At the r2SCAN+rVV10 level, GaAs(110) with a ZnAl2O4(110) overlayer shows a separation work of 1.19 J/m², a shortest distance across the interface of 1.93 Å and an interface dipole of -0.0839 eV. According to r2SCAN+rVV10, PtGe2(010) with a TaSb2(20-1) overlayer has a separation work of 1.67 J/m², a shortest distance across the interface of 2.56 Å and a contact potential difference Φ(TaSb2) − Φ(PtGe2) of 0.31 eV. At the r2SCAN+rVV10 level, BAs(111)A with a Cd(0001) overlayer, coincidence cell 3 (remark: this method failed a lab check: work of separation) shows a separation work of 1.41 J/m². According to r2SCAN+rVV10, YN(100) with an AgLaOS(001) overlayer has a separation work of 1.68 J/m², a shortest distance across the interface of 2.18 Å and an interface dipole of 1.05 eV.